{"formula": "β-TcCl3", "xc": "r2SCAN+rVV10", "frozen-geometry energy gain of ferromagnetic over antiparallel order [meV per magnetic atom]": -0.6, "Δ(E_AFM − EFM) per +1% volumetric strain [meV per magnetic atom]": 0.01, "ratio of magnetic moment magnitudes, parallel to antiparallel spin order": 1.00, "volume expansion with ferromagnetically aligned spins relative to antiferromagnetically aligned spins [%]": 0.00}
{"formula": "cubic perovskite AgNiF3", "sg": "Pm-3m", "xc": "r2SCAN+U", "frozen-geometry energy gain of ferromagnetic over antiparallel order [meV per magnetic atom]": -81.2, "Δ(E_AFM − EFM) per +1% volumetric strain [meV per magnetic atom]": 2.63, "volume expansion with ferromagnetically aligned spins relative to antiferromagnetically aligned spins [%]": 0.65, "ratio of magnetic moment magnitudes, parallel to antiparallel spin order": 1.02, "percentage loss of antiferromagnetic stabilisation energy (vs FM) under 1% tensile volumetric strain [%]": 3.2, "E(FM) − E(AFM) with both orders on one fixed structure [meV per magnetic atom]": 81}
{"formula": "MnSnF6", "sg": "Fm-3m", "xc": "r2SCAN+U", "frozen-geometry energy gain of ferromagnetic over antiparallel order [meV per magnetic atom]": -7.5, "Δ(E_AFM − EFM) per +1% volumetric strain [meV per magnetic atom]": 0.48, "volume expansion with ferromagnetically aligned spins relative to antiferromagnetically aligned spins [%]": 0.07, "ratio of magnetic moment magnitudes, parallel to antiparallel spin order": 1.00, "percentage loss of antiferromagnetic stabilisation energy (vs FM) under 1% tensile volumetric strain [%]": 6.4, "E(FM) − E(AFM) with both orders on one fixed structure [meV per magnetic atom]": 7}